LDA gives rhombohedral ordered In<sub>0.5</sub>Al<sub>0.5</sub>SnO<sub>3</sub> (R3, no. 146) (biaxially strained by +1% in the (0001) plane, cell otherwise fixed) a harmonic average of the effective mass of holes over crystal directions of 2.225 m_0.